First-principles data

r2SCAN run on Al₁₆Fe₇Zr₆ (#225) finished: magnetic moment = 0.11 μB/atom
r2SCAN run on CuLa₂PdSi₄ (#38) finished: average DOS within approximately ±0.2 eV of the Fermi level = 0.269 states/eV per atom